{"compound": "Mo₂WN₃", "space_group": "Cm", "method": "DFT (PBE)", "cell volume V (24 atoms) [Å³]": 243.2}
{"compound": "C-type Dy₂O₃", "method": "PBE0", "cell volume V (Z = 16) [Å³]": 1190, "volume per atom [Å³]": 14.88}
{"compound": "Pb2SiC", "space_group": "Cm", "method": "MACE-MPA-0 (machine-learned potential)", "cell volume V [Å³]": 360.0, "number of atoms in the cell": 16}
{"compound": "Mg₃SeTe₂", "space_group": "Imm2", "method": "MACE-MPA-0 (machine-learned potential)", "cell volume V [Å³]": 379.0, "number of atoms in the cell": 12}
{"compound": "Hf2CB", "space_group": "R-3m", "method": "PET-OMAD-S (machine-learned potential)", "cell volume V (hexagonal axes, 12 atoms) [Å³]": 155.8}
{"compound": "Hg₂B₂O₅", "space_group": "P-1", "method": "DFT (r2SCAN)", "cell volume V [Å³]": 244.3, "number of atoms in the cell": 18}
{"compound": "Ti₂Si₃C₅", "space_group": "Imm2", "method": "DFT (PBEsol)", "cell volume V [Å³]": 226.2, "number of atoms in the cell": 20}
{"compound": "Ca4Bi2O", "space_group": "I4/mmm", "method": "DFT (PBEsol)", "cell volume V [Å³]": 362.3, "number of formula units Z": 2}
{"compound": "ZnCd₂MgO₄", "space_group": "Imma", "method": "hybrid DFT (HSE06)", "cell volume V [Å³]": 360.3, "number of formula units Z": 4}
{"compound": "Cu2ZnVS4", "space_group": "I-42m", "method": "DFT (PBEsol)", "remark": "doubtful: it relaxed to a cell whose proportions differ from the given one's by over 8%", "cell volume V (16 atoms) [Å³]": 286.4}
{"compound": "ZrGe", "space_group": "P6₃/mmc", "method": "DFT (PBEsol)", "cell volume V (4 atoms) [Å³]": 79.30}
{"compound": "In4AlP4Bi", "space_group": "Imm2", "method": "r2SCAN+SOC", "cell volume V (20 atoms) [Å³]": 534.6}
{"compound": "Ni₃Ca₂Ge₂", "space_group": "Pmma", "method": "DFT (r2SCAN)", "cell volume V [Å³]": 249.3, "number of atoms in the cell": 14, "volume per atom [Å³]": 17.81}
{"compound": "NbAu₃Se₂Te₂", "space_group": "Cmm2", "method": "DFT (PBEsol)", "cell volume V (16 atoms) [Å³]": 450.6, "volume per atom [Å³]": 28.16}
{"compound": "WTi₂Si₂", "space_group": "P4/mbm", "method": "DFT (PBEsol)", "cell volume V (10 atoms) [Å³]": 144.2}
{"compound": "AlHgCs₂Br₅", "space_group": "I4mm", "method": "r2SCAN+rVV10", "cell volume V [Å³]": 606.1, "number of formula units Z": 2}
{"compound": "Al₂ZnO₄ spinel", "space_group": "Fd-3m", "method": "optB86b-vdW", "cell volume V [Å³]": 537.0, "number of formula units Z": 8}
{"compound": "Ru4Pt2CoNiAl8", "space_group": "I4/mmm", "method": "DFT (PBEsol)", "cell volume V (Z = 2) [Å³]": 417.8, "volume per atom [Å³]": 13.06}
{"compound": "Au₂Ba", "space_group": "P6/mmm", "method": "DFT (PBEsol)", "remark": "doubtful", "cell volume V (3 atoms) [Å³]": 81.50}
{"compound": "Y3ScIn4Ga4N12", "space_group": "P3m1", "method": "PET-MAD-S 1.6 (machine-learned potential)", "cell volume V (Z = 1) [Å³]": 284.6, "volume per atom [Å³]": 11.86}
{"compound": "Al₄GaN₅", "space_group": "I4/m", "method": "PET-OMat-S+D3(BJ) (machine-learned potential)", "cell volume V [Å³]": 169.4, "number of formula units Z": 2, "volume per atom [Å³]": 8.472}
{"compound": "NbSi2", "space_group": "Cmcm", "method": "HSEsol", "cell volume V [Å³]": 174.9, "number of formula units Z": 4}
{"compound": "Ge₂Si₃", "space_group": "R3m", "method": "DFT (PBEsol)", "cell volume V (hexagonal axes) [Å³]": 630.0, "number of formula units Z": 6}
{"compound": "ordered Cd₀.₂Hg₀.₈Se₀.₆Te₀.₄", "space_group": "Cm", "method": "r2SCAN+rVV10", "cell volume V (20 atoms) [Å³]": 622.4, "volume per atom [Å³]": 31.12}
{"compound": "CsFe2Sb2O7", "space_group": "P1", "method": "r2SCAN+U", "cell volume V (Z = 1) [Å³]": 210.5, "volume per atom [Å³]": 17.54}
{"compound": "Re₂SrSi₂", "space_group": "I4/mmm", "method": "DFT (r2SCAN)", "cell volume V (10 atoms) [Å³]": 183.6}
{"compound": "CuV₅Si₂", "space_group": "P-4m2", "method": "PET-OMat-S (machine-learned potential)", "cell volume V [Å³]": 103.6, "number of atoms in the cell": 8}
{"compound": "BiTl₉Te₆", "space_group": "I4/m", "method": "r2SCAN+rVV10", "cell volume V [Å³]": 1038, "number of atoms in the cell": 32}
{"compound": "GaBPAs", "space_group": "Pmm2", "method": "DFT (PBEsol)", "cell volume V (4 atoms) [Å³]": 66.41}
{"compound": "Co₁₂TaTi₃", "space_group": "R-3m", "method": "EAM (force field)", "cell volume V (hexagonal axes, Z = 3) [Å³]": 603.6}
{"compound": "In₈CoLa₂", "space_group": "P4/mmm", "method": "DFT (r2SCAN)", "cell volume V [Å³]": 272.4, "number of formula units Z": 1}
{"compound": "Sc₈Te₃Se", "space_group": "Amm2", "method": "DFT (r2SCAN)", "cell volume V [Å³]": 525.3, "number of formula units Z": 2}